compound & method & remark & valence band offset E_v(film) − E_v(substrate) [eV] & conduction band offset E_c(film) − E_c(substrate) [eV] & experiment \\
\hline
AgAlSe2 (101) grown on AgGaSe2 (101) & r2SCAN+rVV10 with HSE06 band edges & not checked against measurements & -0.35 & 0.58 & - \\
MgGeP2 (110) grown on Si3Ge (112) [diamond structure (110)] & r2SCAN+rVV10 with dielectric-dependent hybrid r2SCAN band edges & not checked against measurements & -1.09 & 0.37 & - \\
Pbca HfO2(011) on P-3m1 Cs2PtC2(10-10) & r2SCAN+rVV10 with HSE06 band edges & - & -3.40 & 1.10 & - \\
GaAs (100) grown on monoclinic Al2O3 (100) & r2SCAN+rVV10 with HSE06 band edges & - & 4.02 & -1.31 & the interface of GaAs with Al2O3: valence band offset 3.67 eV (GaAs's edge is the higher, film, HR-XPS core-level), conduction band offset 2.09 eV (Al2O3's edge is the higher, (100) face, ALD film on S-passivated n-GaAs, XPS and energy loss) \\
rhombohedral Ga2O3 (10-11) grown on MnF2 (100) & r2SCAN+rVV10 with HSE06 band edges & - & -1.02 & -1.20 & - \\
Fm-3m RbI(100) on P42/nmc HfO2(001) & r2SCAN+rVV10 with HSE06 band edges & - & 1.76 & 0.0631 & - \\
PtS2 (0001) grown on TiO2 (110) [P42/mnm], fit 2 & r2SCAN+rVV10 with HSE06 band edges & - & 2.19 & 0.0181 & - \\
CaPtF6 (01-12) grown on ZnO (11-20) & r2SCAN+rVV10 with HSE06 band edges & - & -1.72 & 0.401 & - \\
I-42d ZnSiAs2(110) on P-4m2 Ga2AsP(100) [zincblende (110)] & HSE06 hybrid DFT & not checked against measurements & 0.07 & 0.00 & - \\
Pnnm InS(100) on P2/c YTaO4(010) & r2SCAN+rVV10 with HSE06 band edges & - & 1.86 & -1.89 & - \\
Ba2HfS4 (001) grown on AlAs (100) & r2SCAN+rVV10 with HSE06 band edges & - & -1.80 & -2.15 & - \\
Cm AlGa3N4(010) [wurtzite (11-20)] on I-4 Cu2ZnSnS4(100) & r2SCAN+rVV10 with HSE06 band edges & - & -1.74 & 0.666 & - \\